First-principles data

Al3Cr4Mo2C3 (space group C2/c, no. 15) / DFT (r2SCAN) / cell volume per atom 11.8 A^3/atom
YSeS (space group P2_1/c, no. 14) / DFT (r2SCAN) / elastic tensor component C44 62.0 GPa / elastic tensor component C55 34.6 GPa / elastic tensor component C66 38.6 GPa / elastic tensor component C15 -1.0 GPa / elastic tensor component C25 2.7 GPa / elastic tensor component C35 3.5 GPa
PdHg2Rb2Br8 (space group C2/m, no. 12) / r2SCAN+rVV10 / linear pressure coefficient of E_g -77.3 meV/GPa / computed band-gap deformation potential dE_g/d ln V 1.26 eV / computed logarithmic volume derivative of the minimum direct bandgap 1.17 eV / modulus of hydrostatic compression 16.3 GPa
Pt2Cu5Ga (space group Pbam) / DFT (r2SCAN) / Pt 5d partial density of states at the Fermi level per eV per Pt atom 0.19 / Cu 3d partial density of states at the Fermi level per eV per Cu atom 0.077 / Ga 4s partial density of states at the Fermi level per eV per Ga atom 0.053 / Ga 4p partial density of states at the Fermi level per eV per Ga atom 0.29
ZnBa2O3 (space group C2/c, no. 15), Cr_Zn center, growth conditions most conducive to defect formation / r2SCAN with HSE06 band edges / defect formation energy E^f for a mid-gap Fermi level 0.11 eV
PtK2As2 (space group Cmcm, no. 63), lattice fixed to that of K2PtP2 / hybrid DFT (HSE06) (remark: without LO-TO splitting) / top zone-centre optical mode 301 cm^-1
MgMnV4O12 (space group P1) / r2SCAN+U / local magnetic moment on Mn 3.38 Bohr magnetons
BaBi2Se4 (space group Cmcm) / HSE06 with spin–orbit coupling / Seebeck coefficient at zero doping and T = 300 K -336 uV/K / Seebeck coefficient at zero doping and T = 600 K -200 uV/K / Seebeck coefficient at zero doping and T = 900 K -150 uV/K
CoMoTiHf (space group P4mm, no. 99) / DFT (PBEsol) / longitudinal wave velocity of the polycrystalline aggregate 4.909 km/s / transverse elastic wave velocity in the polycrystal 2.324 km/s / elastic-constant Debye temperature T_D 314.1 K
AlGaZnS4 (space group I-4, no. 82) / DFT (r2SCAN) / shear modulus μ 31.5 GPa / tensile modulus 78.3 GPa / Poisson ratio 0.25 / calculated density 3.29 g/cm3 / modulus of hydrostatic compression 51.1 GPa / universal elastic anisotropy (A_U) 0.97
Zn3Pd2Hf (space group P6/mmm, no. 191) / DFT (r2SCAN) / ε_2 at 3 eV excluding the intraband (Drude) term 11 / ε_2 at 5 eV excluding the intraband (Drude) term 6.6
Sr9Sb3N2 (space group P-3m1, no. 164) / r2SCAN+rVV10 / Sr–N nearest-neighbor distance 2.50 angstrom / Sr–Sb nearest-neighbor distance 3.67 angstrom
Ca4N2ClI (space group P-6m2, no. 187) / MACE-MPA-0+D3(BJ) (machine-learned potential) / lowest optical phonon frequency at Γ (imaginary shown as negative) 64.34 cm^-1
K2ZrB2O6 (space group R-3m, no. 166) / diffusion Monte Carlo on cohesion (with LDA's fixed nodes, against r2SCAN) / diffusion Monte Carlo correction to the cohesive energy 0.02 eV atom⁻¹
Zn2LiNaCs2O4 (space group Cm, no. 8) / DFT (PBEsol) / average electron effective mass 0.30 mₑ
BiTaO4 (space group P-1) / DFT (r2SCAN) / average on-site IFC (Bi) 178 N/m / average on-site IFC (Ta) 484 N/m / average on-site IFC (O) 198 N/m